First-principles data

Q: What does r²SCAN give for Ca3Ta2O8 (Cmce)?
A: The volume of the conventional unit cell is 789.4 Å³ and the number of atoms in the cell is 52.

Q: What does r²SCAN give for B2 PtAl (Pm-3m, #221)?
A: The volume of the conventional unit cell is 28.83 Å³ and the number of formula units Z is 1.

Q: What does Stillinger-Weber (force field) give for CdZn2SeTe2 (I-4m2, #119)?
A: The volume of the conventional unit cell is 337.6 Å³, the number of formula units Z is 2 and the volume per atom is 28.13 Å³.

Task: estimate the rev-vdW-DF2 result for LiAg2PCl6 (R3).
Answer: volume of the conventional unit cell (hexagonal axes) 965.5 Å³ and number of formula units Z 3

Q: What does mBEEF give for YInGa2N4 (P3m1, #156)?
A: The volume of the conventional unit cell is 112.9 Å³ and the number of formula units Z is 1.

Q: What does r²SCAN give for HfNbMnFe (F-43m)?
A: The volume of the conventional unit cell (Z = 4) is 234.2 Å³.

Q: What does r²SCAN give for Li2LaIrH8 (P-3, #147)?
A: The volume of the conventional unit cell (Z = 1) is 112.7 Å³ and the volume per atom is 9.390 Å³.

Task: estimate the rev-vdW-DF2 result for MoVTe2Se2 (P3m1).
Answer: volume of the conventional unit cell (Z = 1) 135.8 Å³ and volume per atom 22.63 Å³

Q: What does GGA-PBEsol give for In3GaAs2P2 (Amm2, #38)?
A: The volume of the conventional unit cell (16 atoms) is 405.6 Å³.

Q: What does GGA-PBE give for Cr6RuRhN2 (P4/mmm, #123)?
A: The volume of the conventional unit cell is 110.4 Å³ and the number of formula units Z is 1.

Task: estimate the LDA result for Mg2HgZn2Te5 (R3m, #160).
Answer: volume of the conventional unit cell (hexagonal axes) 913.9 Å³ and number of formula units Z 3

Q: What does r²SCAN+D4 give for Ta5SeS (I4mm)?
A: The volume of the conventional unit cell is 252.0 Å³, the number of formula units Z is 2 and the volume per atom is 18.00 Å³.

Q: What does r²SCAN+rVV10 give for RuSe2 (P63/mmc)?
A: The volume of the conventional unit cell (Z = 2) is 122.7 Å³.

Task: estimate the GGA-PBE result for InAlPSb (Pmm2).
Answer: volume of the conventional unit cell (4 atoms) 111.8 Å³

Q: What does r²SCAN+U+rVV10 give for MnNbP2O6 (P-6c2, #188)?
A: The volume of the conventional unit cell is 233.8 Å³, the number of formula units Z is 2 and the volume per atom is 11.69 Å³.

Q: What does LDA give for Ge3Si2C (Imm2, #44)?
A: The volume of the conventional unit cell is 205.3 Å³ and the number of formula units Z is 2.